PdF2-type NiF2 in Pa-3 (spins parallel) was studied in r2SCAN+rVV10, where its largest spin moment on one atom equals 1.776 μB. Experiment gives NiF2 (tetragonal, P42/mnm) an ordered moment of 2 μB (for Ni, 23 K).
Ru-99 Moessbauer spectrometry of Mg2RuGa3 in P6_3/mmc was studied in r2SCAN, where its isomer shift against Ru metal (Ru) equals -0.43 mm/s, its quadrupole coupling (Ru) equals -0.18 mm/s, its field gradient Vzz (Ru) equals -2.30 ×10²¹ V/m² and its field gradient's asymmetry (Ru) equals 0.00.
NiBi (nickel bismuthide) in Cmcm was studied in r2SCAN, where its elastic constant (C11) equals 136 GPa, its elastic constant (C12) equals 78.8 GPa, its elastic constant (C13) equals 80.0 GPa, its elastic constant (C22) equals 125 GPa, its elastic constant (C23) equals 87.0 GPa and its elastic constant (C33) equals 120 GPa.
Within r2SCAN, VMo2 in I4/mmm (remark: metallic, and in good metals electrons carry most of the heat) is found to have an electronic thermal conductivity by Wiedemann Franz at 300 K of 150 W/(m K), a bulk over shear modulus of 2.42, a longitudinal sound speed of 6.52 km/s, a transverse sound speed of 3.36 km/s, a mean sound speed of 3.76 km/s, a Debye temperature of 457 K and a minimum lattice thermal conductivity of 1.2 W/(m K).
MgZnTe2 in Cm was studied in r2SCAN and r2SCAN+rVV10, where its highest polar longitudinal frequency equals 301 cm-1.
Within r2SCAN+rVV10, Ti2VSiP5 in P2_12_12_1 is found to have a volume of 14 Å³ per atom.
a (110)-oriented AgCd2GaS4 surface in I-42m (top layer S, then 2 Cd, from the bulk band edges) was studied in HSE06, where its surface electron affinity equals 4.5 eV.
EuRhSi3 in I4mm was studied in PBEsol, where its lattice constant a equals 4.163 Å, its lattice constant c equals 9.817 Å, its density equals 6.621 g/cm³, its mean distance to the nearest neighbour equals 2.484 Å and its shortest distance between two atoms equals 2.339 Å.